DFT results

MoCoGe [F-43m] was studied in r2SCAN, where its net magnetic moment μ equals 0.33 μB/atom. Within r2SCAN, Fe₆ZnInH₂ [P6̄m2] is found to have a net magnetic moment μ of 1.54 μB/atom. Within r2SCAN+rVV10, Sc(SCN)S [Pmmn] is found to have a net magnetic moment μ of 0.00 μB/atom. Within r2SCAN+U, CaCoMnO₅ [P1̄] is found to have a net magnetic moment μ of 0.00 μB/atom. Within r2SCANh, CaHgO₂ [R3̄m] is found to have a net magnetic moment μ of 0.00 μB/atom. MgInAlS₄ [I4̄] was studied in r2SCAN, where its net magnetic moment μ equals 0.00 μB/atom. Y₂SI₂ [P3̄m1] was studied in LDA, where its net magnetic moment μ equals 0.00 μB/atom. Within r2SCAN+rVV10, Ba₃PbSe₄ [Pm3̄m] is found to have a net magnetic moment μ of 0.00 μB/atom. Within HSE06+D3, HgIBr [Cmc2₁] is found to have a net magnetic moment μ of 0.00 μB/atom. Within r2SCAN, BeH₂ [I4̄m2] is found to have a net magnetic moment μ of 0.00 μB/atom. Within r2SCAN+U+rVV10, CuFeCl₆ [R3] is found to have a net magnetic moment μ of 0.00 μB/atom. Within r2SCAN, SrAuSn [P6₃/mmc] is found to have a net magnetic moment μ of 0.18 μB/atom.